Computed values

silver zirconium fluoride Ag4ZrF10 in I4/m, no. 87
functional: r²SCAN
energy above the convex hull: 42 meV per atom
cohesive energy: 3.90 eV atom⁻¹
DOS at EF: 0.38 per eV per atom
band-structure Sommerfeld coefficient γ_band: 13.5 mJ/(mol K²)
volumetric mass density: 5.88 g cm⁻³

NiPtZn in Cm
functional: r²SCAN
energy above the convex hull: 60 meV per atom
cohesive energy: 4.30 eV atom⁻¹
DOS at EF: 0.49 per eV per atom
band-structure Sommerfeld coefficient γ_band: 3.45 mJ/(mol K²)
volumetric mass density: 13.55 g cm⁻³
DFT+SOC formation energy: -0.345 eV atom⁻¹

Mg-Rh-Bi compound Mg8RhBi2 in C2/m, no. 12
functional: r²SCAN
energy above the convex hull: 111 meV per atom
cohesive energy: 2.33 eV atom⁻¹
DOS at EF: 0.29 per eV per atom
band-structure Sommerfeld coefficient γ_band: 7.5 mJ/(mol K²)
volumetric mass density: 4.69 g cm⁻³
DFT+SOC formation energy: -0.161 eV atom⁻¹

cobalt gallium germanide Co2Ga2Ge in P-3m1, no. 164
functional: PBEsol+DMFT
Sommerfeld coefficient: 9.770 mJ/(mol K²)